[HSE06] LuInO₃ (#161): magnetic moment = 0.00 μB/formula unit
[PBEsol] zinc-blende manganese selenide (#216) (remark: not the ground state): magnetic moment = 4.88 μB/formula unit
[r2SCAN] CsAu₄ (#63): magnetic moment = 0.00 μB/formula unit
[PBEsol] Pt3Fe3Co2 (P-4m2) (remark: another spin order may be lower): magnetic moment = 12.70 μB/formula unit
[r2SCAN+rVV10] CaSn₂O₃ (#62): magnetic moment = 0.00 μB/formula unit
[r2SCAN] NbTi₂O₆ (#164) (remark: another spin order may be lower): magnetic moment = 1.00 μB/formula unit
[r2SCAN] Sc4Te2Se3 (C2/m): magnetic moment = 0.00 μB/formula unit
[PBE] NaSiBO₄ (#82): magnetic moment = 0.00 μB/formula unit
[HSE06] Mn₃Rh₂Se₈ (#12) (remark: not the ground state): magnetic moment = 11.00 μB/formula unit
[r2SCAN+U] Yb₂Be₂NiSi₂O₁₀ (#14): magnetic moment = 0.00 μB/formula unit
[r2SCAN] SrHfTi₂O₇ (#119): magnetic moment = 0.00 μB/formula unit
[r2SCAN+D4] IrAsTe (#198): magnetic moment = 0.00 μB/formula unit
[r2SCAN] Li₂In₃Sn₃ (#164): magnetic moment = 0.00 μB/formula unit
[AM05] HfVCSi (#160): magnetic moment = 0.39 μB/formula unit
[r2SCAN] FeCoPt2 (Fm-3m) (remark: not the ground state): magnetic moment = 6.03 μB/formula unit
[r2SCAN] Pt₂GeO₆ (#136): magnetic moment = 0.00 μB/formula unit